When AuYS₂ (Pnma, No. 62) is calculated with r2SCAN + spin-orbit coupling, the SOC-induced valence-band spin splitting is 0.00 meV, the valence-band spin-splitting coefficient α is 0.00 eV Å, the conduction-band spin splitting Δc is 0.00 meV and the conduction-band spin-splitting coefficient α is 0.00 eV Å. When MgBaB₂O₅ (C2, No. 5) is calculated with r2SCAN + spin-orbit coupling, the SOC-induced valence-band spin splitting is 14 meV and the conduction-band spin splitting Δc is 0.00 meV. When ordered Cs₀.₅Na₀.₅C (Pbcm, No. 57) is calculated with r2SCAN + spin-orbit coupling, the SOC-induced valence-band spin splitting is 0.00 meV, the valence-band spin-splitting coefficient α is 0.00 eV Å, the conduction-band spin splitting Δc is 0.00 meV and the conduction-band spin-splitting coefficient α is 0.00 eV Å. We ran r2SCAN + spin-orbit coupling on Ta₆Bi₆SrBa₂O₂₇ (Immm, No. 71) and found that its SOC-induced valence-band spin splitting is 0.00 meV, its valence-band spin-splitting coefficient α is 0.00 eV Å, its conduction-band spin splitting Δc is 0.00 meV and its conduction-band spin-splitting coefficient α is 0.00 eV Å. When C₁₇H₁₃NO₃ (P1̄, No. 2) is calculated with r2SCAN + spin-orbit coupling, the SOC-induced valence-band spin splitting is 0.00 meV, the valence-band spin-splitting coefficient α is 0.00 eV Å, the conduction-band spin splitting Δc is 0.00 meV and the conduction-band spin-splitting coefficient α is 0.00 eV Å. When SrTeF₆ (C2/m, No. 12) is calculated with r2SCAN + spin-orbit coupling, the SOC-induced valence-band spin splitting is 0.00 meV, the valence-band spin-splitting coefficient α is 0.00 eV Å, the conduction-band spin splitting Δc is 0.00 meV and the conduction-band spin-splitting coefficient α is 0.00 eV Å. When NaCuHfS3 (Cmcm) is calculated with r2SCAN + spin-orbit coupling, the SOC-induced valence-band spin splitting is 0.00 meV, the valence-band spin-splitting coefficient α is 0.00 eV Å, the conduction-band spin splitting Δc is 0.00 meV and the conduction-band spin-splitting coefficient α is 0.00 eV Å. We ran r2SCAN + spin-orbit coupling on TlAlS₂O₈ (P3̄m1, No. 164) and found that its SOC-induced valence-band spin splitting is 0.00 meV, its valence-band spin-splitting coefficient α is 0.00 eV Å, its conduction-band spin splitting Δc is 0.00 meV and its conduction-band spin-splitting coefficient α is 0.00 eV Å. When BiYRb₂O₄ (P2/m, No. 10) is calculated with r2SCAN + spin-orbit coupling, the SOC-induced valence-band spin splitting is 0.00 meV, the valence-band spin-splitting coefficient α is 0.00 eV Å, the conduction-band spin splitting Δc is 0.00 meV and the conduction-band spin-splitting coefficient α is 0.00 eV Å. When C₈H₆Cl₂HgN₄ (P2/c, No. 13) is calculated with r2SCAN + spin-orbit coupling, the SOC-induced valence-band spin splitting is 0.00 meV, the valence-band spin-splitting coefficient α is 0.00 eV Å, the conduction-band spin splitting Δc is 0.00 meV and the conduction-band spin-splitting coefficient α is 0.00 eV Å. When WCoLa₃O₆S₃ (P6₃/m, No. 176) is calculated with r2SCAN + spin-orbit coupling, the SOC-induced valence-band spin splitting is 0.00 meV, the valence-band spin-splitting coefficient α is 0.00 eV Å, the conduction-band spin splitting Δc is 0.00 meV and the conduction-band spin-splitting coefficient α is 0.00 eV Å. We ran r2SCAN + spin-orbit coupling on CaAlTaO5 (C2/c) and found that its SOC-induced valence-band spin splitting is 0.00 meV, its valence-band spin-splitting coefficient α is 0.00 eV Å, its conduction-band spin splitting Δc is 0.00 meV and its conduction-band spin-splitting coefficient α is 0.00 eV Å. When ZnLi₄N₃H₃ (Imm2, No. 44) is calculated with r2SCAN + spin-orbit coupling, the SOC-induced valence-band spin splitting is 0.00 meV and the conduction-band spin splitting Δc is 0.00 meV. When MnCa₂LiH₆ (Fm3̄m, No. 225) is calculated with r2SCAN + spin-orbit coupling, the SOC-induced valence-band spin splitting is 0.00 meV, the valence-band spin-splitting coefficient α is 0.00 eV Å, the conduction-band spin splitting Δc is 0.00 meV and the conduction-band spin-splitting coefficient α is 0.00 eV Å. We ran r2SCAN + spin-orbit coupling on CuYSe₂ (P4̄2₁m, No. 113) and found that its SOC-induced valence-band spin splitting is 0.00 meV and its conduction-band spin splitting Δc is 0.00 meV. We ran r2SCAN + spin-orbit coupling on Cs₃KTe₂O₆ (P3̄m1, No. 164) and found that its SOC-induced valence-band spin splitting is 0.00 meV, its valence-band spin-splitting coefficient α is 0.00 eV Å, its conduction-band spin splitting Δc is 0.00 meV and its conduction-band spin-splitting coefficient α is 0.00 eV Å. We ran r2SCAN + spin-orbit coupling on Cu2CoGaO4 (P-3m1) and found that its SOC-induced valence-band spin splitting is 0.00 meV, its valence-band spin-splitting coefficient α is 0.00 eV Å, its conduction-band spin splitting Δc is 0.00 meV and its conduction-band spin-splitting coefficient α is 0.00 eV Å. When BiY₃K₄O₈ (R3̄m, No. 166) is calculated with r2SCAN + spin-orbit coupling, the SOC-induced valence-band spin splitting is 0.00 meV, the valence-band spin-splitting coefficient α is 0.00 eV Å, the conduction-band spin splitting Δc is 0.00 meV and the conduction-band spin-splitting coefficient α is 0.00 eV Å. When MoMgSr₂O₆ (C2/m, No. 12) is calculated with r2SCAN + spin-orbit coupling, the SOC-induced valence-band spin splitting is 0.00 meV, the valence-band spin-splitting coefficient α is 0.00 eV Å, the conduction-band spin splitting Δc is 0.00 meV and the conduction-band spin-splitting coefficient α is 0.00 eV Å. When SnAs4Se7 (P-3m1) is calculated with r2SCAN + spin-orbit coupling, the SOC-induced valence-band spin splitting is 0.00 meV, the valence-band spin-splitting coefficient α is 0.00 eV Å, the conduction-band spin splitting Δc is 0.00 meV and the conduction-band spin-splitting coefficient α is 0.00 eV Å. We ran r2SCAN + spin-orbit coupling on GaNa₂K₃Br₆ (C2/m, No. 12) and found that its SOC-induced valence-band spin splitting is 0.00 meV, its valence-band spin-splitting coefficient α is 0.00 eV Å, its conduction-band spin splitting Δc is 0.00 meV and its conduction-band spin-splitting coefficient α is 0.00 eV Å. We ran r2SCAN + spin-orbit coupling on K4IBr3 (Cmmm) and found that its SOC-induced valence-band spin splitting is 0.00 meV, its valence-band spin-splitting coefficient α is 0.00 eV Å, its conduction-band spin splitting Δc is 0.00 meV and its conduction-band spin-splitting coefficient α is 0.00 eV Å. We ran r2SCAN + spin-orbit coupling on Rb3InSi5O12(OH)2 (Cc) and found that its SOC-induced valence-band spin splitting is 0.00 meV and its conduction-band spin splitting Δc is 0.00 meV. We ran r2SCAN + spin-orbit coupling on AlMg₂NaS₄ (I4̄2m, No. 121) and found that its SOC-induced valence-band spin splitting is 4 meV and its conduction-band spin splitting Δc is 0.00 meV.